Simulation summary

Cu<sub>3</sub>Mo<sub>2</sub>O<sub>9</sub> [#2] by r2SCAN => net magnetization 0.0 Bohr magnetons per atom
Ca2Ag2Zn3 [C2/m] by r2SCAN => elastic modulus c<sub>44</sub> 32.0 GPa, elastic modulus c<sub>55</sub> 18.8 GPa, elastic modulus c<sub>66</sub> 16.5 GPa, elastic modulus c<sub>15</sub> -0.9 GPa, elastic modulus c<sub>25</sub> -3.4 GPa, elastic modulus c<sub>35</sub> 2.5 GPa
CaYSe2 [Fd-3m] by r2SCAN => calculated density 4.804 g/cm3, average nearest-neighbor distance ⟨d<sub>NN</sub>⟩ 2.908 angstrom, unit-cell parameter a 11.66 angstrom
Hf<sub>2</sub>WIn [#123] by HSE06 => ΔE<sub>f</sub> -0.2 eV/atom